Calculated properties

With r2SCAN+rVV10, we obtain for Ti$_4$MoPt (space group P4/mmm, No. 123) a volume of the unit cell (Z = 1) of 95.15 Å³ and a volume per atom of 15.86 Å³. With DFT (r2SCAN), we obtain for ErNb$_4$C$_5$ (space group R-3m, No. 166) a volume of the unit cell (hexagonal axes) of 356.7 Å³, a number of formula units Z of 3 and a volume per atom of 11.89 Å³. With DFT (r2SCAN), we obtain for Au$_8$S (space group F-43m, No. 216) a volume of the unit cell of 713.0 Å³, a number of atoms in the cell of 36 and a volume per atom of 19.80 Å³. With SCAN+rVV10, we obtain for SbSeBr (space group P3m1) a volume of the unit cell of 89.52 Å³, a number of atoms in the cell of 3 and a volume per atom of 29.84 Å³. With hybrid DFT (HSE06), we obtain for RuGe4 (space group P3121) a volume of the unit cell (Z = 3) of 257.7 Å³. With DFT (r2SCAN), we obtain for Zn$_2$Ga$_2$O$_5$ (space group Cmcm, No. 63) a volume of the unit cell of 838.1 Å³ and a number of formula units Z of 8. With DFT (r2SCAN), we obtain for Co5PtAl6 (space group Cmmm) a volume of the unit cell of 287.5 Å³ and a number of formula units Z of 2. Calculations on BiCoF$_6$ (space group P-1, No. 2) with r2SCAN+U yield a volume of the unit cell (Z = 1) of 117.0 Å³ and a volume per atom of 14.62 Å³. Calculations on CdBi$_2$Te$_2$Se$_2$ (space group C2, No. 5) with DFT (r2SCAN) yield a volume of the unit cell (14 atoms) of 450.1 Å³. With HISS, we obtain for MgPbHg2S4 (space group Cm) a volume of the unit cell of 424.5 Å³, a number of formula units Z of 2 and a volume per atom of 26.53 Å³. With PET-OMat-S (machine-learned potential), we obtain for SnSi$_3$C$_2$Ge$_2$ (space group Pm, No. 6) a volume of the unit cell of 129.9 Å³, a number of formula units Z of 1 and a volume per atom of 16.24 Å³. With PET-MAD-S 1.6 (machine-learned potential), we obtain for BaMgZn$_2$ (space group R3m, No. 160) a volume of the unit cell (hexagonal axes) of 330.1 Å³ and a number of formula units Z of 3. Calculations on cubic perovskite KMgF$_3$ (space group Pm-3m, No. 221) with SevenNet-0 (machine-learned potential) yield a volume of the unit cell (Z = 1) of 66.65 Å³. Calculations on LiCaP (space group P4/nmm) with r2SCAN+rVV10 yield a volume of the unit cell of 114.2 Å³ and a number of formula units Z of 2. With r2SCAN+rVV10, we obtain for Ra$_2$P$_2$S$_6$ (space group P2$_1$/c, No. 14) a volume of the unit cell (20 atoms) of 525.4 Å³. With r2SCAN+rVV10, we obtain for CdAlGeAs$_3$ (space group I-42d, No. 122) a volume of the unit cell of 1156 Å³ and a number of formula units Z of 8.